Computed values

When KHgCrF6 (P-31c) is calculated with r2SCAN+U, the K-site Vzz is -0.198 ×10²¹ V/m², the ηQ(K) is 0.01, the K quadrupolar coupling constant CQ (absolute value) is 0.289 MHz, the maximum potassium nuclear quadrupole resonance (NQR) frequency is 0.145 MHz, the Cr-site Vzz is 0.26 ×10²¹ V/m² and the ηQ(Cr) is 0.03. When LaZn2Al3 (C2/m) is calculated with r2SCAN, the La-site Vzz is 2.08 ×10²¹ V/m², the ηQ(La) is 0.94, the La quadrupolar coupling constant CQ (absolute value) is 10.4 MHz and the maximum lanthanum nuclear quadrupole resonance (NQR) frequency is 2.01 MHz. When InRhBr6 (C2) is calculated with r2SCAN+rVV10, the In-site Vzz is 2.46 ×10²¹ V/m², the ηQ(In) is 0.26, the In quadrupolar coupling constant CQ (absolute value) is 46.0 MHz, the maximum indium nuclear quadrupole resonance (NQR) frequency is 7.62 MHz, the Rh-site Vzz is 0.81 ×10²¹ V/m² and the ηQ(Rh) is 0.89. We ran r2SCAN on LaOsGe3 (I4mm) and found that its La-site Vzz is 1.14 ×10²¹ V/m², its ηQ(La) is 0.00, its La quadrupolar coupling constant CQ (absolute value) is 5.69 MHz and its maximum lanthanum nuclear quadrupole resonance (NQR) frequency is 1.22 MHz. When EuPd2Si2 (I4/mmm) is calculated with r2SCAN, the Eu-site Vzz is -1.29 ×10²¹ V/m², the ηQ(Eu) is 0.01, the Eu quadrupolar coupling constant CQ (absolute value) is 28.1 MHz, the maximum europium nuclear quadrupole resonance (NQR) frequency is 8.44 MHz, the Pd-site Vzz is 1.12 ×10²¹ V/m² and the ηQ(Pd) is 0.02. When LaAgO3 (R-3c) is calculated with r2SCAN, the O-site Vzz is 13.5 ×10²¹ V/m², the ηQ(O) is 0.04, the O quadrupolar coupling constant CQ (absolute value) is 8.37 MHz and the maximum oxygen nuclear quadrupole resonance (NQR) frequency is 2.51 MHz. We ran r2SCAN on La2NiIr2 (Immm) and found that its La-site Vzz is 8.59 ×10²¹ V/m², its La quadrupolar coupling constant CQ (absolute value) is 42.8 MHz, its maximum lanthanum nuclear quadrupole resonance (NQR) frequency is 9.14 MHz, its Ni-site Vzz is 1.49 ×10²¹ V/m² and its ηQ(Ni) is 0.46. When C22H30N12NiO8 (P-1) is calculated with r2SCAN+rVV10, the Ni-site Vzz is 5.53 ×10²¹ V/m², the ηQ(Ni) is 0.18, the Ni quadrupolar coupling constant CQ (absolute value) is 21.6 MHz and the maximum nickel nuclear quadrupole resonance (NQR) frequency is 10.9 MHz. When La2Pt3InGa4 (P-4m2) is calculated with r2SCAN, the La-site Vzz is 7.02 ×10²¹ V/m², the ηQ(La) is 0.32, the La quadrupolar coupling constant CQ (absolute value) is 35.0 MHz, the maximum lanthanum nuclear quadrupole resonance (NQR) frequency is 7.41 MHz, the In-site Vzz is -8.70 ×10²¹ V/m² and the ηQ(In) is 0.00. We ran r2SCAN on Y2NbRuSi2 (P-4m2) and found that its Ru-site Vzz is 5.06 ×10²¹ V/m², its ηQ(Ru) is 0.00, its Ru quadrupolar coupling constant CQ (absolute value) is 56.3 MHz, its maximum ruthenium nuclear quadrupole resonance (NQR) frequency is 16.9 MHz, its Si-site Vzz is 1.99 ×10²¹ V/m² and its ηQ(Si) is 0.68. When Cs2SiTeS2 (C2/m) is calculated with r2SCAN+rVV10, the Si-site Vzz is -3.08 ×10²¹ V/m², the ηQ(Si) is 0.72, the Te-site Vzz is 49.8 ×10²¹ V/m² and the ηQ(Te) is 0.13. When Cu6AlSi (Pmm2) is calculated with r2SCAN, the Al-site Vzz is 0.35 ×10²¹ V/m², the ηQ(Al) is 0.08, the Al quadrupolar coupling constant CQ (absolute value) is 1.23 MHz, the maximum aluminum nuclear quadrupole resonance (NQR) frequency is 0.368 MHz, the Si-site Vzz is -1.03 ×10²¹ V/m² and the ηQ(Si) is 0.19. When Zr3NbZn4 (P4/mmm) is calculated with r2SCAN, the Nb-site Vzz is 0.51 ×10²¹ V/m², the ηQ(Nb) is 0.00, the Nb quadrupolar coupling constant CQ (absolute value) is 3.98 MHz and the maximum niobium nuclear quadrupole resonance (NQR) frequency is 0.663 MHz. We ran r2SCAN on Hf3Ru3GeAs2 (P-62m) and found that its As-site Vzz is -2.96 ×10²¹ V/m², its ηQ(As) is 0.00, its As quadrupolar coupling constant CQ (absolute value) is 22.3 MHz and its maximum arsenic nuclear quadrupole resonance (NQR) frequency is 11.1 MHz. When Ti2SbSe6 (C2/m) is calculated with r2SCAN+rVV10, the Ti-site Vzz is -1.76 ×10²¹ V/m², the ηQ(Ti) is 0.25, the Ti quadrupolar coupling constant CQ (absolute value) is 10.5 MHz, the maximum titanium nuclear quadrupole resonance (NQR) frequency is 2.24 MHz, the Sb-site Vzz is 4.23 ×10²¹ V/m² and the ηQ(Sb) is 0.33. We ran r2SCAN on BaPt2Ga2 (Fddd) and found that its Ba-site Vzz is 10.5 ×10²¹ V/m², its ηQ(Ba) is 0.53, its Ba quadrupolar coupling constant CQ (absolute value) is 59.7 MHz, its maximum barium nuclear quadrupole resonance (NQR) frequency is 31.2 MHz, its Ga-site Vzz is -11.3 ×10²¹ V/m² and its ηQ(Ga) is 0.66.